Computed values

Crystal & Space group & Method & Remark & Pugh ratio (K/G) & Longitudinal sound velocity [km/s] & Transverse elastic wave velocity vt [km/s] & Mean sound velocity vm [km/s] & Characteristic Debye temperature Θ [K] & Theoretical minimum κL [W/m·K] \\
\hline
Mg4AgAu3 & R-3m & r2SCAN & metallic, and in good metals electrons carry most of the heat & 2.64 & 3.71 & 1.86 & 2.09 & 239 & 0.61 \\